DFT results

Formula, Space group, Functional, Product of resistivity and electron mean free path along the least favourable axis [×10⁻¹⁶ Ω m²]
Sr2Rh2Al, C2/c, DFT (r2SCAN), 28.6
Y2MgFeC, P4/mmm, DFT (r2SCAN), 34.0